HSE predicts that K15Zr8ClO24 (P1) has a formation energy of -2.5 eV per atom.
r2SCAN+rVV10 with HSE06 band edges predicts that the wolframite-type InTaO4(010)/Bi(0001) interface has an n-SBH of 2.08 eV.
r²SCAN predicts that MnP-type palladium monogermanide (Pnma) has an energy below which phonons contribute half of the electrical resistivity at 77 K of 11 meV.
r2SCAN+U gives FeV3Sb2(PO4)6 (P1) a hole effective density of states (Nv) at 300 K of 6e+20 cm^-3, an energy offset ΔE to the next same-spin valence band of 0.04 eV and an absolute energy difference between the majority- and minority-spin VBMs of 0.18 eV.